TlCd3O4 (Pmn21) was studied in DFT-r2SCAN, where its resistivity times mean free path along worst axis equals 43.2 ×10⁻¹⁶ Ω m².

Ru3Ta2Ge (P4/mmm) was studied in DFT-r2SCAN, where its resistivity times mean free path along worst axis equals 33.2 ×10⁻¹⁶ Ω m².

Within DFT-r2SCAN, La5Ga2Ge5 (C2/m) is found to have a resistivity times mean free path along worst axis of 46.6 ×10⁻¹⁶ Ω m².

ZnRh9W2 (P4/mmm) was studied in DFT-r2SCAN, where its resistivity times mean free path along worst axis equals 15.9 ×10⁻¹⁶ Ω m².

Within DFT-r2SCAN, AlSc2Y6 (P4_2/mnm) is found to have a resistivity times mean free path along worst axis of 69.7 ×10⁻¹⁶ Ω m².

Within DFT-r2SCAN, Zn3Ir2RhY3 (P-62m) is found to have a resistivity times mean free path along worst axis of 21.0 ×10⁻¹⁶ Ω m².

Within DFT-r2SCAN, LaZnSn2 (P4/nmm) is found to have a resistivity times mean free path along worst axis of 34.9 ×10⁻¹⁶ Ω m².

PdLa3O (Pnma) was studied in DFT-r2SCAN, where its resistivity times mean free path along worst axis equals 30.9 ×10⁻¹⁶ Ω m².

Within DFT-r2SCAN, La8IrGe2 (C2/m) is found to have a resistivity times mean free path along worst axis of 83.3 ×10⁻¹⁶ Ω m².

FeCoNi2 (Cmmm) was studied in DFT-r2SCAN, where its resistivity times mean free path along worst axis equals 8.88 ×10⁻¹⁶ Ω m² and its spin polarisation of current equals 64 %.

Within DFT-r2SCAN, TiVPd4 (Pmmm) is found to have a resistivity times mean free path along worst axis of 19.9 ×10⁻¹⁶ Ω m².

Within DFT-r2SCAN, Y2Cu7Ga3 (P2/m) is found to have a resistivity times mean free path along worst axis of 15.6 ×10⁻¹⁶ Ω m².

Mn5Ge3B (P6_3/mcm) was studied in DFT-r2SCAN, where its resistivity times mean free path along worst axis equals 23.7 ×10⁻¹⁶ Ω m² and its spin polarisation of current equals 8 %.

WTa3SeS7 (R3m) was studied in r2SCAN+rVV10, where its resistivity times mean free path along worst axis equals 498 ×10⁻¹⁶ Ω m² and its spin polarisation of current equals 12 %.

Within DFT-r2SCAN, Y5As3 (P6_3/mcm) is found to have a resistivity times mean free path along worst axis of 31.5 ×10⁻¹⁶ Ω m².

Within DFT-r2SCAN, Fe6MnB2 (Immm) is found to have a resistivity times mean free path along worst axis of 23.8 ×10⁻¹⁶ Ω m² and a spin polarisation of current of 44 %.

Within DFT-r2SCAN, Cu2SrP2 (I4/mmm) is found to have a resistivity times mean free path along worst axis of 39.6 ×10⁻¹⁶ Ω m².

Au2Pt2Sc5 (Cmce) was studied in DFT-r2SCAN, where its resistivity times mean free path along worst axis equals 26.7 ×10⁻¹⁶ Ω m² and its spin polarisation of current equals -4 %.

Within DFT-r2SCAN, Sc2CoRu5B2 (P4/mbm) is found to have a resistivity times mean free path along worst axis of 40.6 ×10⁻¹⁶ Ω m².

LaY5Ag6 (Cmmm) was studied in DFT-r2SCAN, where its resistivity times mean free path along worst axis equals 17.6 ×10⁻¹⁶ Ω m².

PrAg2Si2 (I4/mmm) was studied in DFT-r2SCAN, where its resistivity times mean free path along worst axis equals 21.0 ×10⁻¹⁶ Ω m².

Within DFT-r2SCAN, IrNi2Fe (Pmmn) is found to have a resistivity times mean free path along worst axis of 15.9 ×10⁻¹⁶ Ω m² and a spin polarisation of current of 56 %.

Zr6CO2N3 (C2/m) was studied in DFT-r2SCAN, where its resistivity times mean free path along worst axis equals 14.8 ×10⁻¹⁶ Ω m².

GaFeNb4 (P4/mcc) was studied in DFT-r2SCAN, where its resistivity times mean free path along worst axis equals 26.8 ×10⁻¹⁶ Ω m².

Within DFT-r2SCAN, Al2ZrHf2 (P4/mbm) is found to have a resistivity times mean free path along worst axis of 19.5 ×10⁻¹⁶ Ω m².

NbTiHf2O (P4/mmm) was studied in DFT-r2SCAN, where its resistivity times mean free path along worst axis equals 12.2 ×10⁻¹⁶ Ω m² and its spin polarisation of current equals 3 %.

AuCu2Pt (P4/mmm) was studied in DFT-r2SCAN, where its resistivity times mean free path along worst axis equals 10.6 ×10⁻¹⁶ Ω m².

Within DFT-r2SCAN, CuZrGe (Pnma) is found to have a resistivity times mean free path along worst axis of 25.6 ×10⁻¹⁶ Ω m².

Cr5As4 (I4/m) was studied in DFT-r2SCAN, where its resistivity times mean free path along worst axis equals 143 ×10⁻¹⁶ Ω m².

Within DFT-r2SCAN, TlLi2 (Cmcm) is found to have a resistivity times mean free path along worst axis of 20.6 ×10⁻¹⁶ Ω m².

Within DFT-r2SCAN, Al6Au5Y3 (Pmmn) is found to have a resistivity times mean free path along worst axis of 87.7 ×10⁻¹⁶ Ω m².

Within DFT-r2SCAN, Sn3ZnPt4Ba2 (P-4m2) is found to have a resistivity times mean free path along worst axis of 32.8 ×10⁻¹⁶ Ω m².